C15 ZrCr2 by LAK (remark: in the listed cell's axes, as a mean over any domains of the calculated I4_122 structure) => elastic tensor component C11 154 GPa, elastic tensor component C12 46.1 GPa, elastic tensor component C13 46.1 GPa, elastic tensor component C33 154 GPa, elastic tensor component C44 56.0 GPa, elastic tensor component C66 56.0 GPa
rhombohedral Au4AgCuAl2 (space group R-3m) by EAM (force field) => elastic tensor component C11 138.2 GPa, elastic tensor component C12 88.65 GPa, elastic tensor component C13 68.90 GPa, elastic tensor component C33 158.5 GPa, elastic tensor component C44 5.79 GPa
rhombohedral MgSc2Se4 (space group R-3m) by PET-OMAD-S+D3(BJ) (machine-learned potential) => elastic tensor component C11 57.56 GPa, elastic tensor component C12 33.47 GPa, elastic tensor component C13 32.02 GPa, elastic tensor component C33 47.28 GPa, elastic tensor component C44 -18.77 GPa
cubic IrZnCuGa (space group F-43m) by HSE06 hybrid DFT (remark: doubtful: the cell is unstable against strain in DFT) => elastic tensor component C11 157.8 GPa, elastic tensor component C12 176.4 GPa, elastic tensor component C44 89.47 GPa
CaCu4Bi2 (space group R-3m) by MACE-MPA-0 (machine-learned potential) (remark: doubtful: the cell is unstable against strain in DFT) => elastic tensor component C11 96.55 GPa, elastic tensor component C12 39.67 GPa, elastic tensor component C13 42.60 GPa, elastic tensor component C33 48.66 GPa, elastic tensor component C44 4.54 GPa
Fe2TiO4 (space group Imma) by vdW-DF-cx (remark: in the model cell's axes, which needn't be the real crystal's) => elastic tensor component C11 213 GPa, elastic tensor component C12 130 GPa, elastic tensor component C13 143 GPa, elastic tensor component C33 225 GPa, elastic tensor component C44 42.6 GPa, elastic tensor component C66 27.0 GPa
hexagonal Cd2SrBr6 (space group P-62m) by DFT (PBEsol) (remark: doubtful: the cell is unstable against strain in DFT) => elastic tensor component C11 -156.9 GPa, elastic tensor component C12 242.6 GPa, elastic tensor component C13 21.64 GPa, elastic tensor component C33 38.05 GPa, elastic tensor component C44 10.92 GPa
cubic IrCu (space group Pm-3m) by PET-OMat-S (machine-learned potential) => elastic tensor component C11 220.0 GPa, elastic tensor component C12 220.0 GPa, elastic tensor component C44 129.1 GPa